{"formula": "U", "source": "experimental", "Sommerfeld coefficient [mJ/(mol K²)]": 10.8}
{"formula": "Sc0.757In0.243 (P63/mmc, DO19, in 9.98 T field, spin fluctuations quenched)", "source": "experimental", "Sommerfeld coefficient [mJ/(mol K²)]": 10}